[PBEsol+U, on the crystal relaxed again in that] perovskite KCoF3 (Pm-3m): highest zone-center phonon frequency with LO-TO splitting = 522 cm^-1
[PBE+U] beta-Mo2Bi2O9: highest zone-center phonon frequency with LO-TO splitting = 901 cm^-1
[DFT-r2SCAN] hexagonal beryllium (No. 194) (remark: the same as without the splitting, since it has no polar mode): highest zone-center phonon frequency with LO-TO splitting = 710 cm^-1
[PBE0] zinc-blende gallium(III) nitride (No. 216): highest zone-center phonon frequency with LO-TO splitting = 751 cm^-1, wavenumber of the LO mode at the zone centre = 751 cm^-1 [observed: zone-centre LO phonon = 740 cm⁻¹ (zincblende, 298 K, Raman)]